* AgZnCr4Se8 in F-43m, at 300 K: r2SCAN meta-GGA cubic anharmonic force as a percentage of the harmonic force at classical thermal displacements 19, percentage contribution of four-phonon processes to the scattering of heat-carrying phonons 7, percentage of κ_lat carried by phonon coherences 3
* ScZr2InB in P4/mmm: r2SCAN meta-GGA boron electric field gradient (V_zz) 0.21 ×10²¹ V/m², asymmetry parameter of the electric field gradient at B 0.00, magnitude of the B quadrupole coupling constant 0.209 MHz, highest pure quadrupole resonance frequency of boron 0.105 MHz
* KAg2NiCl8 in P-1: HSE06 hybrid DFT maximum absolute site-projected moment within Ni spheres 1.67 μ_B, maximum absolute site-projected moment within Ag spheres 0.15 μ_B
* CGe₁₂Si₃ in P3m1, no. 156: PET-OMAD-S (machine-learned potential) (remark: without LO-TO splitting) highest optical phonon frequency at Γ 613 cm^-1
* orthorhombic P(010) deposited on TiO₂(101) (I4₁/amd): r2SCAN+rVV10 work of separation per unit area 0.33 J/m², closest atomic contact across the interface 2.99 Å, interface dipole potential -0.54 eV
* KLiTlTaSe₄ in I222, no. 23: TM ΔH_f -0.90 eV per atom
* K2TlInI4 in P2/m: MACE-MPA-0 (machine-learned potential) volume per atom 45.7 Å^3/atom
* C₉H₆N₃O₇Tb in P1̄, no. 2: r2SCAN+rVV10 (remark: 4f levels left out) energy above the hull (EAH) 175 meV/atom, ρ 2.70 g/cm³
* HfRhPdAl in F4̄3m, no. 216: r2SCAN meta-GGA elastic stiffness constant C11 209 GPa, elastic stiffness constant C12 175 GPa, elastic stiffness constant C44 62.6 GPa
* In5Ga2Bi2 in Cmce: r2SCAN+rVV10 reflectivity (450 nm) 80 %, reflectivity (550 nm) 81 %, reflectivity (633 nm) 81 %, reflectivity (650 nm) 81 %
* KBe₂BO₃F₂ in R32, no. 155, (101̄0) biaxial strain, ε = -1.5%: r2SCAN meta-GGA static dielectric constant κ 5.0
* Ti4Mo2C3S3 in C2/c: r2SCAN meta-GGA ΔH_f -1.07 eV per atom
* interface between Ga₃Al and a-HfO₂: r2SCAN with HSE06 band edges (remark: a learned potential made the glass; doubtful) Schottky barrier to the valence band 4.176 eV
* Sr₂ScAlS₅ in Cmc2₁, no. 36: r2SCAN meta-GGA average on-site force constant of Sr 77 N/m, average on-site force constant of Sc 136 N/m, average on-site force constant of Al 201 N/m, average on-site force constant of S 116 N/m
* Y₂Rh₅InB₂ in P4/mbm, no. 127: r2SCAN meta-GGA n(Y 4d) per atom summed over filled states 2.0, occupied Y 4d band center relative to the Fermi level -3.10 eV, n(Rh 4d) per atom summed over filled states 8.3, occupied Rh 4d band center relative to the Fermi level -2.87 eV, n(In 5s) per atom summed over filled states 1.0, occupied In 5s band center relative to the Fermi level -6.50 eV
* Zr₃Cu₂In₃ in P6̄2m, no. 189: r2SCAN meta-GGA DOS at E_F 0.73 per eV per atom
* TiSiO₄ in P2₁, no. 4: r2SCAN meta-GGA (remark: doubtful) hole effective mass (harmonic mean over directions) 2.887 m0
* cubic Ta(110) deposited on trigonal SnS₂(0001): r2SCAN+rVV10 closest atomic contact across the interface 2.39 Å, interface dipole potential -0.807 eV
* Ga4GeN5 in I-4, (312) surface: r2SCAN+rVV10 γ_surf 1.14 J/m²
* Hf₂N in P3̄m1, no. 164: r2SCAN meta-GGA superconducting critical temperature T_c at μ* = 0.10 4.0 K, superconducting critical temperature T_c at μ* = 0.16 1.7 K
* Ba₂Bi₂O₅ in Ima2, no. 46: HSEsol+SOC theoretical band gap 0.79 eV
* CsBa₂Mn₂H₁₁ in I4/mmm, no. 139: r2SCAN meta-GGA lightness (L*) 48, redness (a*) -13, CIELAB b* 19, C*_ab 23
* amorphous Si₄₀N₄₀O₂₀, indium dopant on a silicon site: HSE06 hybrid DFT (remark: this method missed its lab check in oxides; a learned potential made the glass) site-to-site standard deviation of the vertical transition level (0 → -1) relative to the valence band maximum 0.49 eV
* Y₂Ni₃PdGa₄ in P4̄m2, no. 115: r2SCAN meta-GGA mean Y Bader volume 15.4 Å3, mean Ni Bader volume 16.3 Å3, mean Pd Bader volume 20.4 Å3, mean Ga Bader volume 16.2 Å3